According to r2SCAN meta-GGA, α-iron tetraphosphide(001) (a half-occupied layer of P termination above P, 2 P and Fe) has a shift of the outer P atoms toward the vacuum, relative to the slab midplane of -0.25 Å. At the r2SCAN meta-GGA level, In2Li3(01-12) (R-3m) (a half-occupied layer of Li termination above Li and In) shows a shift of the outer Li atoms toward the vacuum, relative to the slab midplane of -0.37 Å. According to r2SCAN meta-GGA, InHo2(11-20) (P63/mmc) (InHo2 termination above InHo2) has a shift of the outer In atoms toward the vacuum, relative to the slab midplane of -0.07 Å. According to r2SCAN meta-GGA, AgMgCa(100) (Pnma) (Ag termination above Mg) has a shift of the outer Ag atoms toward the vacuum, relative to the slab midplane of -0.17 Å. At the r²SCAN+rVV10 level, a (010)-oriented surface of potassium trisulfide (K2S3) (Cmc21) (S termination above 2 S) shows a shift of the outer S atoms toward the vacuum, relative to the slab midplane of 0.02 Å. According to r2SCAN meta-GGA, SmKF4(102) (Pnma) (F termination above KF) has a shift of the outer F atoms toward the vacuum, relative to the slab midplane of -0.18 Å. At the r2SCAN meta-GGA level, the (0001) surface of ScAl3 (R-3m) (ending in ScAl3 over ScAl3) shows a shift of the outer Sc atoms toward the vacuum, relative to the slab midplane of -0.01 Å and a shift of the outer Al atoms toward the vacuum, relative to the slab midplane of 0.16 Å. According to r2SCAN meta-GGA, simmonsite AlLiNa2F6(10-1) (F termination above F) has a shift of the outer F atoms toward the vacuum, relative to the slab midplane of -0.16 Å. At the r2SCAN meta-GGA level, B-niobia(100) (O termination above Nb) shows a shift of the outer O atoms toward the vacuum, relative to the slab midplane of 0.04 Å. At the r2SCAN meta-GGA level, RuGd3O7(101) (Cmcm) (a half-occupied layer of O termination above O and O) shows a shift of the outer O atoms toward the vacuum, relative to the slab midplane of -0.16 Å. According to r2SCAN meta-GGA, the (101) surface of La2PtO2 (I4/mmm) (ending in La over O) has a shift of the outer La atoms toward the vacuum, relative to the slab midplane of -0.18 Å. According to r2SCAN meta-GGA, the (10-11) surface of Ti2ZnN (P63/mmc) (ending in half a plane of N over Zn) has a shift of the outer N atoms toward the vacuum, relative to the slab midplane of -0.23 Å. At the r2SCAN meta-GGA level, antiperovskite SnCa3O(110) (Pm-3m) (a half-occupied layer of Ca termination above CaSnO) (remark: The ionisation energy lies outside the usual range, so it may be wrong) shows a shift of the outer Ca atoms toward the vacuum, relative to the slab midplane of -0.38 Å. According to r2SCAN meta-GGA, TaAgS3(001) (Cmcm) (a half-occupied layer of Ag termination above S) has a shift of the outer Ag atoms toward the vacuum, relative to the slab midplane of -1.11 Å. At the r2SCAN meta-GGA level, La3BO3N2(001) (Pnma) (La termination above O) shows a shift of the outer La atoms toward the vacuum, relative to the slab midplane of -0.34 Å. According to r2SCAN meta-GGA, GaZnGd(10-12) (P63/mmc) (ZnGa termination above 2 Gd) has a shift of the outer Zn atoms toward the vacuum, relative to the slab midplane of -0.32 Å and a shift of the outer Ga atoms toward the vacuum, relative to the slab midplane of -0.23 Å.